First-principles data

r2SCAN predicts that S on As's site next to interstitial H in CuAu-I ordered InGaAs2 [P-4m2] (an ordered alloy) has an E(2+/0) - E_VBM of 0.06 eV.
HSEsol predicts that In1 Mg8 Se3 Te6 [P1] has a ΔEf of -1.02 eV/atom.
r2SCAN gives Ga4 Mn5 Zn1 [P4/mmm] a G-modulus of 57.9 GPa, a Young's modulus of 144 GPa, a negative ratio of transverse to axial strain of 0.24, a D_calc of 7.30 g/cm3, an incompressibility K of 91.9 GPa and an A^U of 1.0.
r2SCAN predicts that Ca2 Ge3 Th2(1 0 0) surface [I213] has a surface energy σ of 1.06 J m⁻².
r2SCAN gives lapieite (CuNiSbS3) a Fröhlich α (electrons) of 0.371, a polaron binding energy E_pol (electron) of 6.2 meV, an effective mass of the electron polaron of 0.63 m₀, a Fröhlich polaron coupling constant for holes of 0.499, a hole polaron binding energy of 8.2 meV and a polaronic hole mass of 1.0 m₀.
r2SCAN+U gives Ag1 Cr1 F8 Li2 [Cmmm] an energy above the convex hull of 33 meV per atom and a D_calc of 3.93 g/cm3.
r2SCAN gives Ga6 Sc5 Y1 [Immm] an imaginary part of the interband dielectric function at 0.5 eV of 13, an imaginary part of the interband dielectric function at 0.75 eV of 18, an imaginary part of the interband dielectric function at 1 eV of 28, an imaginary part of the interband dielectric function at 1.25 eV of 43, an imaginary part of the interband dielectric function at 1.5 eV of 37 and an imaginary part of the interband dielectric function at 2 eV of 27.
r2SCAN+rVV10 gives Ba6 S1 Se3 Te2 [C2/m] an upper limit of the phonon spectrum of 193 1/cm, a frequency of the uppermost LO branch as q → 0 of 193 1/cm, an average phonon frequency of 97 1/cm, a Debye temperature θD from the average phonon frequency of 185 K, a largest phonon DOS gap of 0 1/cm and a zero-point energy correction of 17.9 meV per atom.
r2SCAN gives Ca6 Mg5 Sr1 [Cmmm] a R(450 nm) of 60 %, a R(550 nm) of 64 %, a R(633 nm) of 69 % and a R(650 nm) of 70 %.
HSE06 gives Cr8 Fe3 Mg1 O16 [P-4m2] a max abs(m) in Fe atomic spheres of 3.33 Bohr magnetons and a max abs(m) in Cr atomic spheres of 2.48 Bohr magnetons.
r2SCAN predicts that Br1 C1 Gd2 N3 [Cmmm] has an elastic constant C44 of 20.4 GPa, an elastic constant C55 of 23.8 GPa and an elastic constant C66 of 48.5 GPa.
r2SCAN gives Ti2CdC MAX phase a ΔEf of -0.63 eV/atom.